First-principles data

Crystal, Symmetry, Method, Result
orthorhombic Si2TiV, Pmc2_1, r2SCAN, volume of the conventional unit cell 110.7 Å³; number of atoms in the cell 8; volume per atom 13.84 Å³
hafnium tin carbide MAX phase, P6_3/mmc, PBE0, volume of the conventional unit cell (Z = 2) 138.2 Å³; volume per atom 17.28 Å³
trigonal Hg4S3Te, P3m1, PBEsol, volume of the conventional unit cell (8 atoms) 219.9 Å³; volume per atom 27.49 Å³
tetragonal As2LaO8Sb, I-4, PBEsol, volume of the conventional unit cell 302.5 Å³; number of atoms in the cell 24
orthorhombic palladium iodate, Pbca, r2SCAN+rVV10, volume of the conventional unit cell 518.4 Å³; number of atoms in the cell 36
GaPOSe2S, P1, LDA, volume of the conventional unit cell 127.0 Å³; number of atoms in the cell 6
rhombohedral Bi2CsLiO6, R32, PBEsol, volume of the conventional unit cell (hexagonal axes) 437.7 Å³; number of formula units Z 3
AlRuGa, Pmmm, PBEsol, volume of the conventional unit cell 49.52 Å³; number of atoms in the cell 3
tetragonal AsSSb2Th2, P4mm, r2SCAN+rVV10, volume of the conventional unit cell 154.2 Å³; number of formula units Z 1
tetragonal Mo3Pt5, P4/mmm, HSE06, volume of the conventional unit cell 119.7 Å³; number of formula units Z 1; volume per atom 14.96 Å³
rhombohedral C4GePb5, R3m, LDA, "volume of the conventional unit cell (hexagonal axes, Z = 3) 623.3 Å³"
tetragonal AsTeY, P4/nmm, MACE-MPA-0 (machine-learned potential), volume of the conventional unit cell 154.6 Å³; number of atoms in the cell 6; volume per atom 25.76 Å³
tetragonal FeNiPd, I4mm, mBEEF, volume of the conventional unit cell 74.79 Å³; number of formula units Z 2
monoclinic B4Ga8O18, Cm, r2SCANh, volume of the conventional unit cell 672.6 Å³; number of formula units Z 2
orthorhombic N2RbTa, Pna2_1, r2SCAN, volume of the conventional unit cell 316.3 Å³; number of atoms in the cell 16
hexagonal HfN2Zr, P-6m2, PBEsol, volume of the conventional unit cell 46.36 Å³; number of formula units Z 1; volume per atom 11.59 Å³
rhombohedral AlN5Sb4, R3m, r2SCAN+D3(BJ), "volume of the conventional unit cell (hexagonal axes, Z = 3) 544.6 Å³; volume per atom 18.15 Å³"
NbAl5, R-3c, r2SCAN, "volume of the conventional unit cell (hexagonal axes, 36 atoms) 577.8 Å³"
Al2InN3, Immm, PBE, volume of the conventional unit cell 121.0 Å³; number of atoms in the cell 12
ZnSiN2, R3m, LDA, "volume of the conventional unit cell (hexagonal axes, Z = 3) 122.0 Å³"
tetragonal Cu2Si4TiZr, P4mm, r2SCAN, volume of the conventional unit cell (8 atoms) 116.2 Å³
monoclinic K2LiNaO4Pb, Cm, HSE06, volume of the conventional unit cell 273.8 Å³; number of atoms in the cell 18
monoclinic CdN3, P2_1/c, HSE06+D3, volume of the conventional unit cell (Z = 4) 246.9 Å³; volume per atom 15.43 Å³
tetragonal AuGeIn2Sr, I4mm, PBEsol, volume of the conventional unit cell (10 atoms) 240.6 Å³; volume per atom 24.06 Å³